First-principles data

Within DFT-r2SCAN, trigonal RbCrS2O8 [P-3] (strained +3.6% in shear between [0001] and [1-100]) is found to have a maximum local spin moment of 2.842 Bohr magnetons, a strain energy of 1.449 meV per atom and a shear stress of 0.907 GPa.

Within DFT-r2SCAN, orthorhombic SrLa2Pd [Cmcm] is found to have a log-log slope of magnetic moment versus volume of 1.53 and an inverse volume compressibility of 22.7 GPa.

A lithium-for-strontium substitution (Li_Sr) in β-Sr2SiO4 [P21/c] (Wyck. 4e, frac. coords 0.31 0.16 0.08, defect's lowest-energy growth limit) was studied in r2SCAN with HSE06 band edges (remark: further charges may be stable), where its E_form at the VBM (q = +1) equals 1.43 eV, its E_form at the VBM (q = 0) equals 1.42 eV and its E_form at the VBM (q = -1) equals 2.88 eV.

tetragonal Y2AgSb4 [P-4m2] was studied in r2SCAN+rVV10, where its Fermi-level DOS projected onto Y 4d orbitals (per eV per Y atom) equals 0.30, its Fermi-level DOS projected onto Ag 4d orbitals (per eV per Ag atom) equals 0.090, its Fermi-level DOS projected onto Sb 5s orbitals (per eV per Sb atom) equals 0.031 and its Fermi-level DOS projected onto Sb 5p orbitals (per eV per Sb atom) equals 0.46.

Within PBEsol+DMFT, monoclinic AlNbO4 [C2/m] is found to have a largest screened d-shell local moment in the paramagnetic phase of 0.000 Bohr magnetons and a maximum equal-time d-shell moment of 1.373 Bohr magnetons.

rhombohedral ZnInSbSe [R3m] was studied in r2SCAN+rVV10, where its elastic shear modulus equals 22 GPa and its elastic modulus equals 58 GPa.

Within HSE06+SOC, the GaAs/In0.25Ga0.75As0.6875P0.3125 heterojunction, pseudomorphic on GaAs(110) is found to have a conduction band discontinuity ΔEc (positive if higher in In0.25Ga0.75As0.6875P0.3125) of -0.035 eV, a valence band discontinuity ΔEv (positive if higher in GaAs) of 0.053 eV, a calculated energy gap of GaAs of 1.304 eV and a calculated energy gap of In0.25Ga0.75As0.6875P0.3125 of 1.323 eV.

monoclinic As16S17 [P2] was studied in DFT-HSE06, where its calculated minimum direct energy gap equals 2.31 eV.

A dilute Hf impurity in hexagonal Co2Ta9S6 [P-62m] was studied in DFT-r2SCAN (remark: it replaces Ta; with a chemical potential of -0.36 eV for the replaced atom), where its solution energy relative to the elemental solute equals -1.06 eV.

Within DFT-r2SCAN, filled skutterudite CaFe4Sb12 is found to have a magnitude of the spin contribution to the iron magnetic moment in the presence of SOC of 1.46 Bohr magnetons.

Within r2SCAN+rVV10, Tl2TeOF4 [Cmcm] is found to have a calculated band gap of 3.95 eV.

monoclinic Y6AlTe3Se2 [C2/m] was studied in r2SCAN+rVV10, where its average imaginary part of the interband relative permittivity (800–2500 nm) equals 16.